First-principles data

BaMnCrO6 (space group P63mc) / r2SCAN+U / unit cell volume 247.7 Å³ / number of formula units Z 2 / volume per atom 13.76 Å³
baddeleyite-type TiO2 (space group P21/c) / MACE-MPA-0 (machine-learned potential) / unit cell volume (12 atoms) 119.7 Å³
Ti3Si4C7 (space group R3m) / HSE06 / volume of the unit cell (hexagonal axes, Z = 3) 478.9 Å³ / volume per atom 11.40 Å³
Sc3Mg2Hf2Al13 (space group P4/mmm) / r2SCAN / volume of the unit cell 350.6 Å³ / number of atoms in the cell 20
Zr4TaC5 (space group I4/mmm) / PBEsol / volume of the unit cell 246.9 Å³ / number of formula units Z 2 / volume per atom 12.34 Å³
Ti3Te2O12 (space group R-3) / HSE06 / cell volume V (hexagonal axes, Z = 6) 1686 Å³
BePb4S3Se2 (space group I4/mmm) / r2SCAN / unit cell volume (Z = 2) 536.9 Å³
rock-salt ZrC (space group Fm-3m) / LDA / volume of the conventional unit cell 99.34 Å³ / number of formula units Z 4
orthorhombic CoKPb4Rb2 (space group No. 59) / PBE / cell volume (Z = 2) 641.4 Å³
tetragonal Nb2Ru3Ti (space group No. 123) / LAK / volume of the conventional unit cell 96.43 Å³ / number of formula units Z 1 / volume per atom 16.07 Å³
Ag2HfF7 (space group C2/c) / r2SCAN / unit cell volume (Z = 4) 476.4 Å³
orthorhombic NbRu5Ta6 (space group No. 71) / r2SCAN / cell volume V 383.3 Å³ / number of atoms in the cell 24 / volume per atom 15.97 Å³
hexagonal GeHf2PbTe2 (space group No. 194) / r2SCAN+rVV10 / cell volume V 313.7 Å³ / number of atoms in the cell 12 / volume per atom 26.14 Å³
Ta6PdNi6Ga16 (space group Fm-3m) / PBE / unit cell volume (116 atoms) 1704 Å³
orthorhombic Al6HSc2 (space group No. 44) / r2SCAN / unit-cell volume 278.3 Å³ / number of formula units Z 2
orthorhombic S2Se2SnZr (space group No. 31) / r2SCAN+rVV10 / volume of the unit cell (12 atoms) 299.6 Å³ / volume per atom 24.97 Å³
Au3In (space group Pmmn) / PBE / conventional cell volume 152.3 Å³ / number of atoms in the cell 8
monoclinic BaMg2Pb3S6 (space group No. 12) / r2SCAN+SOC / unit-cell volume (Z = 2) 593.6 Å³
tetragonal HfN5Ti2V2 (space group No. 139) / MACE-MPA-0 (machine-learned potential) / unit cell volume 196.3 Å³ / number of formula units Z 2
cubic dicopper oxide (Cu2O) (space group No. 224) / r2SCAN / unit-cell volume 76.53 Å³ / number of formula units Z 2
triclinic potassium iodate (KIO3) (space group No. 1) / r2SCAN / cell volume V (40 atoms) 715.2 Å³ / volume per atom 17.88 Å³
HfVO4 (space group P-4m2) / LDA / cell volume V (6 atoms) 58.20 Å³ / volume per atom 9.700 Å³
orthorhombic Br3Ca2Cl4Cs4I (space group No. 38) / HSE06 / unit cell volume 1106 Å³ / number of formula units Z 2 / volume per atom 39.50 Å³
ScIrGa (space group P-62m) / PBEsol / unit cell volume 149.7 Å³ / number of formula units Z 3 / volume per atom 16.64 Å³
cubic LiPd2Sn (space group No. 225) / r2SCAN / unit cell volume 249.3 Å³ / number of atoms in the cell 16 / volume per atom 15.58 Å³
rhombohedral F6RbRe (space group No. 148) / r2SCAN / cell volume (hexagonal axes, Z = 3) 383.5 Å³
orthorhombic AlGaTiZn (space group No. 47) / r2SCAN / unit cell volume (Z = 1) 59.55 Å³ / volume per atom 14.89 Å³
3R-molybdenum(IV) sulfide (space group No. 160) / vdW-DF2 / unit cell volume (hexagonal axes) 181.9 Å³ / number of formula units Z 3 / volume per atom 20.21 Å³
cubic Co2Sc (space group No. 227) / vdW-DF2 / unit cell volume (Z = 8) 346.1 Å³
monoclinic Cu2STe (space group No. 4) / PET-OMAD-S (machine-learned potential) / cell volume V 158.2 Å³ / number of atoms in the cell 8
ilmenite-type sodium niobium oxide / SevenNet-l3i5 (machine-learned potential) / unit-cell volume (hexagonal axes, 30 atoms) 404.1 Å³ / volume per atom 13.47 Å³
orthorhombic NbNi3 (space group No. 59) / PBEsol / unit cell volume 95.02 Å³ / number of atoms in the cell 8